In2MoO6 in P42/mnm, Mo vacancy, in the growth that favours it most by r²SCAN with HSE06 band edges (remark: further charges may be stable) => ΔEf(q = +4) with the Fermi energy at the VBM 4.33 eV, ΔEf(q = +3) with the Fermi energy at the VBM 4.91 eV, ΔEf(q = +2) with the Fermi energy at the VBM 6.28 eV, ΔEf(q = +1) with the Fermi energy at the VBM 7.16 eV, ΔEf(q = 0) with the Fermi energy at the VBM 8.49 eV, ΔEf(q = -1) with the Fermi energy at the VBM 10.42 eV
ZnGeAsP in Cc, C on P's site, in the growth that favours it most by r²SCAN with HSE06 band edges => ΔEf(q = 0) with the Fermi energy at the VBM 2.50 eV, ΔEf(q = -1) with the Fermi energy at the VBM 2.52 eV